Calculated properties

Within r2SCAN, RuPd₈ in #139 is found to have a formation energy of 0.0 eV atom⁻¹.

Within r2SCAN, Ag₆InSn in #187 is found to have a C11 of 120 GPa, a C12 of 73.3 GPa, a C13 of 70.0 GPa, a C33 of 144 GPa and a C44 of 29.4 GPa.

Sc₂RhPd in #71 was studied in PBEsol, where its V/N equals 17 Å³/atom.

Within r2SCAN, Sr₃B₂N₄ in #221 is found to have a position of the strongest Raman peak of 1114 cm⁻¹, an area fraction of the most intense Raman line in per cent of 34, a Raman efficiency dS/dΩ of the most intense line of 91 ×10⁻⁹ per cm per sr, a Raman efficiency (total) of 270 ×10⁻⁹ per cm per sr and an isotropic average of the electronic dielectric tensor of 3.88.

Within r2SCAN, orthorhombic-I hafnium oxide is found to have a highest polar LO phonon frequency of 783 cm⁻¹.

Within rVV10, a neutral Mo vacancy (site 3 of 4) in Mo4SSe2Te5 in Cm (24-atom cell, from the pure elements) is found to have an energy of formation of 2.9 eV.

Within r2SCAN, Ba₂NpO₂(PO₄)₂ in #12 is found to have a Np magnetic moment of 0.80 Bohr magnetons.

Within PBEsol, Ba₃SrTa₂O₉ in #176 ((0001) biaxial strain, ε∥ = +2.4%, ε⊥ = 0) is found to have an E_strained − E_unstrained of 12.75 meV/atom and an average in-plane stress (tensile positive) of 5.293 GPa.

Within r2SCAN + spin-orbit coupling, ordered In₀.₅Ga₀.₅CrO₃ in #146 is found to have a μ₀M_spin of 0.67 T.

Within HSE06 + spin-orbit coupling, valence-band holes in Ba₂AuN in #166 is found to have a S at carrier concentration 1e+18 cm⁻³ and T = 900 K of 244 uV/K, a S at carrier concentration 1e+19 cm⁻³ and T = 900 K of 550 uV/K, a S at carrier concentration 1e+20 cm⁻³ and T = 900 K of 364 uV/K and a S at carrier concentration 1e+21 cm⁻³ and T = 900 K of 172 uV/K.

Hf₃Co₈Ni₄ in #225 was studied in r2SCAN, where its G equals 77 GPa and its Young's modulus equals 202 GPa.

The Al-Ta pair (AlZr–TaHf) in ordered Hf₀.₅Zr₀.₅O₂ in #7 (chemically ordered alloy) was studied in PBE0 (remark: the host may rearrange around Al_Zr–Ta_Hf(+2); the host may rearrange around Al_Zr(+1)), where its binding energy of the complex for Al_Zr (q = +1) + Ta_Hf (q = +1) ⇌ (Al_Zr-Ta_Hf) (q = +2) (positive if bound) equals 0.10 eV.